With DFT-r2SCAN, we obtain for Ti3NbGe2C2 (P3m1) an interband ε2 (0.5 eV) of 39, an interband ε2 (0.75 eV) of 35, an interband ε2 (1 eV) of 34, an interband ε2 (1.25 eV) of 24, an interband ε2 (1.5 eV) of 20 and an interband ε2 (2 eV) of 16. With DFT-r2SCAN, we obtain for Ge4Y3Zn2 (C2/m, monoclinic) a permittivity at 633 nm (ε1) of 4.9 and a permittivity at 633 nm (ε2) of 21. With DFT-r2SCAN, we obtain for the (100) surface of Cu (Fm-3m) (ending in Cu over Cu) a tensile surface stress averaged over directions of 1.9 N/m. With DFT-r2SCAN, we obtain for Lu4Hf3O12 (P-1) an energy above hull of 0.0 meV/atom, a cohesive energy of 7.56 eV/atom, a density of 9.94 g/cm³ and a formation energy with spin-orbit coupling of -3.844 eV/atom. With r²SCAN+rVV10, we obtain for HoSbZr(1 0 3) surface (I4/mmm, tetragonal) (terminated by Zr over Sb) a work function of 3.66 eV. With DFT-r2SCAN, we obtain for KZn(HSO4)(SO4)·2H2O (P1, triclinic) an electrons per atom (filled shells, S 3p) of 1.2, a band centre from the valence band top (filled shells, S 3p) of -6.13 eV, an electrons per atom (filled shells, O 2p) of 5.0 and a band centre from the valence band top (filled shells, O 2p) of -3.19 eV. Calculations on N4OTi4 (I4/m, tetragonal) with DFT-r2SCAN yield a volume of 10.0 Å³ per atom. With DFT-r2SCAN, we obtain for ordered RhGa0.5Al0.5 (P4/mmm, tetragonal) a field gradient Vzz (Rh) of -0.27 ×10²¹ V/m², a field gradient's asymmetry (Rh) of 0.00, a field gradient Vzz (Ga) of -0.83 ×10²¹ V/m², a field gradient's asymmetry (Ga) of 0.00, a quadrupole coupling size (Ga) of 3.44 MHz and a highest NQR line (Ga) of 1.72 MHz.